DFT results

| Crystal | Space group | System | Functional | Remark | Highest thermodynamically stable charge state [e] |
|---|---|---|---|---|---|
| monoclinic ZrO2 | No. 14 | Ta-for-Zr substitution complexed with a Ca-for-Zr substitution (Ta(Zr)–Ca(Zr)) | HSE06 | the host may rearrange around Ca_Zr–Ta_Zr(+1); shallow levels aren't counted | 1 |